First-principles data

Tl<sub>6</sub>PbI<sub>8</sub> (space group R-3)
functional: r²SCAN+rVV10
volume of the unit cell (hexagonal axes, 45 atoms): 1879 Å³

MoRhCu<sub>4</sub> (space group F-43m)
functional: PET-OMAD-S (machine-learned potential)
volume of the unit cell: 292.2 Å³
number of atoms in the cell: 24
volume per atom: 12.18 Å³